{"formula": "Mg3WN4", "sg": "No. 31", "xc": "DFT-r2SCAN", "cohesive energy with SOC [eV atom⁻¹]": 5.06}
{"formula": "LuHfF7", "sg": "No. 4", "xc": "DFT-r2SCAN", "cohesive energy with SOC [eV atom⁻¹]": 6.02}
{"formula": "TiWNi14", "sg": "P4/mmm", "xc": "DFT-r2SCAN", "cohesive energy with SOC [eV atom⁻¹]": 4.86}
{"formula": "Rb3OsO5", "sg": "No. 63", "xc": "DFT-r2SCAN", "cohesive energy with SOC [eV atom⁻¹]": 4.27}